Computed values

- CoNbSe4 (space group Pmn21): r²SCAN+rVV10 density of electronic states at ε_F 0.19 per eV per atom
- NaTl2PuCl6 (space group P21/c): r²SCAN+U site-projected magnetic moment of Pu 4.71 Bohr magnetons
- CsFeO2 (space group Fd-3m): r²SCAN+U electron effective mass m* 9.90 m0
- Rb2GeS3 (space group C2/m), Rb vacancy, site 4i at 0.08 0 0.36, in the growth that favours it most: r²SCAN+rVV10 with HSE06 band edges (remark: further charges may be stable) formation energy at the VBM for charge state 0 1.29 eV, formation energy at the VBM for charge state -1 2.40 eV
- La4InTe2Se (space group P2/m): r²SCAN+rVV10 density of electronic states at ε_F 0.55 per eV per atom
- gray antimony (Sb): RPBE speed of sound for longitudinal waves 2.86 km/s, shear wave velocity 1.72 km/s, Debye characteristic temperature 164 K [expt.: longitudinal speed of sound = 3.4 km/s (solid, probably near melting point), transverse speed of sound = 1800 m/s (α-As type), Debye temperature = 211 K (low-temperature value)]
- CuCoV4O12 (space group P1), at 300 K: r²SCAN+U 50% thermal conductivity accumulation frequency 55 cm^-1, 90% thermal conductivity accumulation frequency 367 cm^-1
- hilgardite-1A (Ca2B5O9Cl·H2O), mobile electrons: r²SCAN+SOC peak relaxation-time-normalized power factor at room temperature 3.2 ×10¹⁰ W/(m K² s), peak relaxation-time-normalized power factor at 600 K 8.6 ×10¹⁰ W/(m K² s), peak relaxation-time-normalized power factor at 900 K 15 ×10¹⁰ W/(m K² s)
- Na3BiO4 (space group P2/c): DFT-r2SCAN modulus of rigidity 45 GPa, Young modulus 111 GPa
- amorphous Ge–Te (14 at.% Ge and 86 at.% Te): r²SCAN+rVV10 (remark: a learned potential made the glass) material density 5.532 g/cc, Young modulus 19.129 GPa, average coordination number Z 2.463, formation energy 0.093 eV per atom
- Zn4Si2O7(OH)2 (space group Cm): DFT-r2SCAN hole effective mass along b 3.1 m0, m* of holes at 15° from the a-axis 5.8 m0, m_h at 15° to the (001) plane normal 12 m0
- Ti3InN (space group Pm-3m): DFT-r2SCAN (remark: metallic, and in good metals electrons carry most of the heat) bulk/shear modulus ratio 2.25, speed of sound (longitudinal) 6.33 km/s, sound velocity v_T (shear mode) 3.34 km/s, Debye velocity 3.74 km/s, Debye characteristic temperature 454 K, minimum phonon thermal conductivity 1.2 W/m·K